1. Ba2ZnMoO6 (Fm-3m), at 600 K: r2SCAN lattice component of thermal conductivity (κ_l) 2.2 W/m·K, lattice thermal conductivity κ_pure of isotopically pure material 2.2 W/m·K, κ_L at 100 nm grain size 2.0 W/m·K, phonon thermal diffusivity 0.76 mm²/s, volumetric heat capacity at constant volume 2.94 MJ/(m³ K), heat-capacity-weighted mean anharmonic linewidth relative to frequency (%) 6.6
2. PrPS4 (I41/acd), at 300 K: r2SCAN phononic part of the thermal conductivity for heat flow along the crystallographic a axis 2.2 W/m·K, lattice thermal conductivity along [010] 2.2 W/m·K, phonon thermal conductivity parallel to c 2.3 W/m·K
3. γ-TeO2 (P212121), at 600 K: r2SCAN lattice component of thermal conductivity (κ_l) 1.4 W/m·K, lattice thermal conductivity κ_pure of isotopically pure material 1.4 W/m·K, κ_L at 100 nm grain size 1.2 W/m·K, phonon thermal diffusivity 0.59 mm²/s, volumetric heat capacity at constant volume 2.43 MJ/(m³ K), heat-capacity-weighted mean anharmonic linewidth relative to frequency (%) 6.7
4. In7S10 (#155), calculated at 300 K: r²SCAN+rVV10 phononic part of the thermal conductivity for heat flow along the crystallographic a axis 0.97 W/m·K, lattice thermal conductivity along [010] 0.97 W/m·K, phonon thermal conductivity parallel to c 1.6 W/m·K